| crystal | space group | method | largest lasting moment of a d shell in the paramagnet [μB] | largest instantaneous moment of a d shell [μB] |
|---|---|---|---|---|
| CoFe3Ni4 | #123 | PBEsol+DMFT | 2.110 | 2.530 |